Simulation summary

Within PBEsol+U+V, tetragonal iron monoselenide (FeSe) (space group No. 129) (element: Fe) is found to have a mean linear-response U of 5.64 eV, a mean linear-response V (metal–ligand) of 0.24 eV and a fraction of d character at the top of the valence band in PBEsol+U+V of 28 %. tetragonal MnLiNaO2 (space group No. 115) (element: Mn) was studied in PBEsol+U+V, where its mean linear-response U equals 6.31 eV, its mean linear-response V (metal–ligand) equals 1.02 eV and its fraction of d character at the top of the valence band in PBEsol+U+V equals 31 %. cubic NiCaO2 (space group No. 227) (element: Ni) was studied in PBEsol+U+V, where its mean linear-response U equals 7.39 eV, its mean linear-response V (metal–ligand) equals 0.76 eV and its fraction of d character at the top of the valence band in PBEsol+U+V equals 10 %. Within PBEsol+U+V, manganese metatitanate-II (element: Mn) is found to have a mean linear-response U of 6.40 eV, a mean linear-response V (metal–ligand) of 0.85 eV and a fraction of d character at the top of the valence band in PBEsol+U+V of 29 %. Within PBEsol+U+V, rhombohedral Mo2MnO4 (space group No. 166) (element: Mo) is found to have a mean linear-response U of 4.32 eV, a mean linear-response V (metal–ligand) of 0.83 eV and a fraction of d character at the top of the valence band in PBEsol+U+V of 58 %. Within PBEsol+U+V, orthorhombic rubidium ferrite (RbFeO2) (space group No. 19) (element: Fe) is found to have a mean linear-response U of 6.43 eV, a mean linear-response V (metal–ligand) of 1.64 eV and a fraction of d character at the top of the valence band in PBEsol+U+V of 13 %. rhombohedral CaMnC2O6 (space group No. 148) (element: Mn) was studied in PBEsol+U+V, where its mean linear-response U equals 6.96 eV, its mean linear-response V (metal–ligand) equals 1.06 eV and its fraction of d character at the top of the valence band in PBEsol+U+V equals 16 %.